orthorhombic Nb₃MoAl₄ [Pmm2] / hybrid DFT (HSE06) (remark: doubtful: it includes the strain energy of another functional's geometry) / energy per atom referenced to the I4mm atomic arrangement: -4.034 meV per atom